Calculations on rhenium dioxytrifluoride (space group P2_1/c) with r2SCAN+rVV10 yield an E_above_hull of 0.0 meV atom⁻¹, a cohesive energy of 4.89 eV per atom, a ρ_calc of 5.81 g/cm3 and a formation energy E_f calculated with spin–orbit coupling (SOC) of -2.148 eV per atom.

Calculations on CuLiNb2O6 (space group R3) with r2SCAN yield an E_above_hull of 51 meV atom⁻¹, a cohesive energy of 5.98 eV per atom and a ρ_calc of 5.39 g/cm3.